Simulation summary

Compound & Space group & Functional & Result \\
\hline
tetragonal IrPdNi2Si2 & #99 & GGA-PBEsol & unit-cell volume 73.41 Å³; number of formula units Z 1 \\
Zn3Ga3Sb2AsS3 & Cm & GGA-PBEsol & cell volume V (Z = 2) 551.6 Å³; volume per atom 22.98 Å³ \\
monoclinic TaMoAu & #11 & r²SCAN & unit cell volume 101.3 Å³; number of formula units Z 2 \\
orthorhombic CuNb2HSe2S2 & #51 & HSE06+D3 & cell volume (16 atoms) 252.6 Å³; volume per atom 15.79 Å³ \\
tetragonal CoRu3Ni4 & #123 & GGA-PBEsol & cell volume 92.69 Å³; number of atoms in the cell 8; volume per atom 11.59 Å³ \\
Ag3AlGa2S6 & P31m & GGA-PBEsol & volume of the conventional unit cell (Z = 1) 219.5 Å³ \\
YLuScAlO6 & R3 & r²SCAN & unit cell volume (hexagonal axes, 30 atoms) 360.4 Å³ \\
orthorhombic Y2W3O12 & - & r2SCAN+U & unit-cell volume (68 atoms) 1436 Å³; volume per atom 21.12 Å³ \\
trigonal Mg2BeSiB2C2 & #156 & r²SCAN & unit cell volume 76.48 Å³; number of formula units Z 1 \\
rhombohedral PbSnI6 & #146 & rev-vdW-DF2 & unit-cell volume (hexagonal axes) 993.0 Å³; number of atoms in the cell 24 \\
beta-CaAlF5 & - & r²SCAN & unit cell volume (Z = 4) 360.4 Å³ \\
orthorhombic Eu4Ge3Si & #25 & r²SCAN & volume of the unit cell 206.7 Å³; number of formula units Z 1 \\
hexagonal TiSSe & #187 & optB88-vdW & unit cell volume 126.0 Å³; number of formula units Z 2; volume per atom 21.00 Å³ \\
tetragonal CeUCu2As2O2 & #99 & r²SCAN & unit cell volume (8 atoms) 128.6 Å³ \\
monoclinic AsPNb2O8 & #7 & SevenNet-0 (machine-learned potential) & volume of the unit cell (Z = 2) 338.3 Å³; volume per atom 14.09 Å³ \\
Sn2GeSi & Pm & PET-OMat-S (machine-learned potential) & cell volume (12 atoms) 347.3 Å³; volume per atom 28.94 Å³ \\
rhombohedral Sc2B2AlN5 & #160 & MACE-MPA-0 (machine-learned potential) & cell volume V (hexagonal axes) 265.6 Å³; number of formula units Z 3; volume per atom 8.853 Å³ \\
orthorhombic Sr3Mg2Zn2 & #57 & r²SCAN & cell volume 881.2 Å³; number of atoms in the cell 28 \\
monoclinic Sb2Se2S & #11 & r2SCAN+rVV10 & unit cell volume (Z = 2) 270.3 Å³ \\
cubic InGeSb & #198 & HSE & unit-cell volume (12 atoms) 323.8 Å³; volume per atom 26.99 Å³ \\
rhombohedral Sn3PbS8 & #148 & r²SCAN & unit cell volume (hexagonal axes, Z = 3) 955.3 Å³; volume per atom 26.53 Å³ \\
MgCoPdO3 & Imm2 & r2SCAN+U & cell volume V (12 atoms) 123.0 Å³; volume per atom 10.25 Å³ \\
CaBe2N2 & I4/mcm & r2SCAN+rVV10 & unit-cell volume (Z = 4) 207.6 Å³; volume per atom 10.38 Å³ \\
monoclinic Mn2TiBr7 & #8 & r²SCAN & unit-cell volume (Z = 2) 582.4 Å³ \\
rhombohedral AgInTe2 & #160 & GGA-PBE & unit cell volume (hexagonal axes) 422.8 Å³; number of formula units Z 3 \\
VRuPdSi3 & Pmm2 & GGA-PBEsol & unit cell volume 91.48 Å³; number of atoms in the cell 6 \\
monoclinic Ni8PdPt3Ir4O32 & #3 & r²SCAN & unit cell volume (Z = 1) 468.5 Å³ \\
orthorhombic Ag3NbSe4 & #46 & PET-OMAD-S (machine-learned potential) & volume of the conventional unit cell 788.3 Å³; number of atoms in the cell 32 \\
marcasite-type RuSb2 & - & HSE & volume of the unit cell (Z = 2) 126.1 Å³ \\
Zr6FeAs2 & P-62m & r²SCAN & cell volume (Z = 1) 176.2 Å³ \\
triclinic LiSe & #2 & GGA-PBEsol & volume of the unit cell (4 atoms) 81.81 Å³ \\
Cs2NaFe(CN)6 & P21/c & r²SCAN & unit cell volume (32 atoms) 629.1 Å³ \\